Computed values

| Formula | Space group | Functional | Result |
|---|---|---|---|
| Co2TlCsCl8 | P-1 | r²SCAN+U+rVV10 | minimum Co–Cl interatomic distance 2.18 Å; minimum Tl–Cl interatomic distance 3.14 Å; minimum Cs–Cl interatomic distance 3.52 Å |
| NdRhGe | Pnma | r²SCAN | minimum Rh–Ge interatomic distance 2.52 Å; minimum Nd–Rh interatomic distance 3.02 Å |
| Be13U | Fm-3c | r²SCAN | shortest Be–Be distance 2.15 Å; minimum U–Be interatomic distance 3.00 Å |
| Ga4Ce3Cl | I4/mcm | r²SCAN | shortest Ga–Ga distance 2.59 Å; minimum Ce–Cl interatomic distance 2.81 Å |